Computed values

Ag2ZnPtS4 (#1) by r2SCAN+rVV10 → conventional cell volume (Z = 10) 1545 Å³, volume per atom 19.31 Å³